Computed values

MS-PBEl predicts that Li3BrI2 (Imm2) has a cell volume V (Z = 2) of 375.6 Å³ and a volume per atom of 31.30 Å³. r2SCAN+rVV10 gives Mn₂RbCsBr₆ (No. 187) (remark: not the ground state) a cell volume of 311.7 Å³ and a number of formula units Z of 1. GGA-PBEsol gives BeCd₂MgS₄ (No. 156) a volume of the conventional unit cell (8 atoms) of 172.4 Å³. r²SCAN predicts that PdLi₂O₂ (No. 71) has a volume of the unit cell of 103.0 Å³ and a number of formula units Z of 2. PET-MAD-S 1.6 (machine-learned potential) predicts that Nb₂TaHf₄C₇ (No. 8) has a unit-cell volume (Z = 2) of 331.3 Å³. MACE-MPA-0 (machine-learned potential) predicts that CdBa₂As₂ (No. 36) has a unit cell volume of 669.3 Å³ and a number of formula units Z of 4. GGA-PBE predicts that rubidium auride (No. 194) has a unit cell volume of 224.1 Å³, a number of formula units Z of 2 and a volume per atom of 56.02 Å³. PET-MAD-S 1.6 (machine-learned potential) gives Ag3SnF7 (Cm) a cell volume V of 312.2 Å³, a number of formula units Z of 2 and a volume per atom of 14.19 Å³. r²SCAN predicts that Sn2Cd2S2TeSe (Pmm2) has a cell volume V (8 atoms) of 202.5 Å³ and a volume per atom of 25.32 Å³. r2SCAN+rVV10 predicts that Mn₂WB (No. 63) has a cell volume of 171.8 Å³, a number of formula units Z of 4 and a volume per atom of 10.74 Å³. MACE-MPA-0 (machine-learned potential) gives Sn₂Cu₂PdNi₃ (No. 224) a cell volume of 224.2 Å³ and a number of formula units Z of 2. PET-OMat-S (machine-learned potential) predicts that AuPtIrMn (No. 47) (remark: not the ground state) has a volume of the conventional unit cell (4 atoms) of 61.17 Å³.